DFT results

Task: estimate the r2SCAN+U result for Pd3CuK2F12 (space group C2/m).
Answer: energy above the hull (EAH) 61 meV per atom and calculated density 3.83 g cm⁻³